Calculated properties

According to r2SCAN with HSE06's shift, amorphous silicon-carbon-hydrogen (47 at.% Si, 19 at.% C and 34 at.% H, mass density 2.219 g cm⁻³) (remark: a learned potential made the glass; this method failed a lab check: refractive index) has an index of refraction at 633 nm of 3.039. At the LDA level, Ti₂S₃ (C2/m, No. 12) shows a near-Fermi-level density of states (DOS, window half-width ≈ 0.2 eV) of 0.621 states/eV per atom.